We ran DFT-PBEsol on Sn$_{2}$Ge$_{3}$Se$_{6}$ in C2, no. 5 (remark: without LO-TO splitting) and found that its highest phonon wavenumber at q = 0 (without LO–TO splitting) is 188 cm-1.
When Pm-3m ScAl3(110) on F-43m BN(110) is calculated with r2SCAN+rVV10 (remark: this method failed a lab check: work of separation), the work of separation (WoS) is 1.34 J/m^2.
When Cu$_{2}$AuGeTe$_{4}$ in I$\bar{4}$2m, no. 121 is calculated with r2SCAN+rVV10, the C$_{11}$ is 77.0 GPa, the C$_{12}$ is 55.0 GPa, the C$_{13}$ is 53.3 GPa, the C$_{33}$ is 76.6 GPa, the C$_{44}$ is 25.5 GPa and the C$_{66}$ is 28.3 GPa.
When holes in MgZn$_{2}$Se$_{3}$ in Cc, no. 9 is calculated with HSE06 with spin–orbit coupling, the maximum power factor per unit relaxation time (PF/τ) for Seebeck magnitudes ≥ 100 μV/K at 600 K is 26 ×10¹⁰ W/(m K² s).
When Ca5(AsO4)3F in P-1 is calculated with DFT-r2SCAN, the m*$_{DOS}$ (electrons) is 0.50 m_0, the N$_{C}$ (300 K) is 8.9e+18 per cm³, the splitting between the lowest and second-lowest conduction bands is 1.43 eV, the effective mass of holes is 22 m_0, the hole DOS effective mass is 13 m_0 and the effective density of states in the valence band at 300 K is 1.2e+21 per cm³.
When V$_{\mathrm{In}}$ in delafossite CuInO$_{2}$ in R$\bar{3}$m, no. 166 is calculated with r2SCAN with HSE06 band edges (remark: further charges may be stable), the zero-phonon line for electron capture in charge state -2 is 0.39 eV.
We ran r2SCAN+SOC on VAu in P4/nmm, no. 129 and found that its magnetization M is 0.44 Bohr magnetons per atom.
When the AlGeP(11$\bar{2}$0) surface in P3m1, no. 156 (outermost layer AlGeP, subsurface AlGeP, from the bulk band edges) is calculated with DFT-r2SCAN, the surface ionization energy is 4.99 eV.